First-principles data

Pt2PdSi in No. 63 by r2SCAN -> plasma energy 5.18 eV, r.m.s. Fermi speed 6.00 ×10⁵ m/s, bulk resistivity × electron mean free path 11.7 ×10⁻¹⁶ Ω m², lowest plasma frequency ωp 4.88 eV, largest principal plasma frequency 5.36 eV, ρλ product along the best axis 11.0 ×10⁻¹⁶ Ω m²
CePdSn in No. 62 by r2SCAN -> plasma energy 2.06 eV, r.m.s. Fermi speed 2.15 ×10⁵ m/s, bulk resistivity × electron mean free path 27.9 ×10⁻¹⁶ Ω m², lowest plasma frequency ωp 1.81 eV, largest principal plasma frequency 2.18 eV, ρλ product along the best axis 24.6 ×10⁻¹⁶ Ω m²